1. Ir₂Co (C2/m): BLYP (remark: other calculations of this phase find no net moment) total magnetic moment per formula unit 1.75 μB
2. MnFe₂B (I4̄): r2SCAN total magnetic moment per formula unit 7.69 μB
3. Er₂Zr₂O₇ (C2/m): HSE06 (remark: another spin order may be lower) total magnetic moment per formula unit 6.00 μB
4. GaAsO₄ (I4̄2m): r2SCAN total magnetic moment per formula unit 0.00 μB
5. La₂NiGa₂ (Cmcm): r2SCAN total magnetic moment per formula unit 0.00 μB
6. Sc₂TaGaC₂ (P6₃/mmc): r2SCAN total magnetic moment per formula unit 0.00 μB
7. Fe2P (P-62m): PBE total magnetic moment per formula unit 2.95 μB
8. ZnSiN₂ (Pmc2₁): r2SCAN total magnetic moment per formula unit 0.00 μB